{"formula": "Cd2SbAs3", "sg": "C2", "case": "start: r²SCAN, carriers: holes", "xc": "G₀W₀@r2SCAN, with spin-orbit coupling where it matters, averaged at 300 K, over all directions", "average hole effective mass (G0W0) [m_e]": 0.29}